Simulation summary

According to r2SCAN+rVV10, ZrBr4 [C2/c] has an average volume per atom of 32.1 Å³ per atom.
According to rev-vdW-DF2, ZrVTe4 [No. 164] ((1+1) SL) has an average volume per atom of 27.2 Å³ per atom.
At the r2SCAN+U level, Na2AgCu3O6 [C2/m] shows an average volume per atom of 11.6 Å³ per atom.
At the DFT-r2SCAN level, TiMnGaC [P63mc] (remark: doubtful) shows an average volume per atom of 12.4 Å³ per atom.